With r2SCAN+rVV10, we obtain for allochalcoselite (PbCu<sub>6</sub>O<sub>2</sub>(SeO<sub>3</sub>)<sub>2</sub>Cl<sub>5</sub>) a total magnetic moment per atom of 0.00 Bohr magnetons per atom. Calculations on SbAsTeSe2 (Cm) with r2SCAN+D3(BJ) yield a mean atomic volume of 27.9 A^3/atom.